First-principles data

## rhombohedral LaCsS₂ (No. 166), temperature: 300 K
r²SCAN+rVV10 results
lattice thermal conductivity (κl) along [100]: 3.5 W m-1 K-1
b-direction phonon thermal conductivity kph: 3.5 W m-1 K-1
lattice thermal conductivity κl in the c direction: 2.5 W m-1 K-1

## YScSe3 (Cmcm)
DFT-r2SCAN results
conduction-band effective mass: 0.61 m_0